According to PET-OMat-S (machine-learned potential), Co2Pd3Pt4 (C2/m) has a lowest ω_opt(Γ) (< 0 if imaginary) of 95.35 cm-1.
According to PBEsol, HZnOF (Pnma) has a lowest ω_opt(Γ) (< 0 if imaginary) of 64.34 cm-1.